First-principles data

Compound, Symmetry, Functional, Result
AlHSSe, No. 8, r2SCAN+rVV10, cell volume (Z = 2) 161.8 Å³; volume per atom 20.22 Å³
InKSe2, No. 122, DFT (PBE), unit-cell volume (Z = 4) 552.2 Å³; volume per atom 34.51 Å³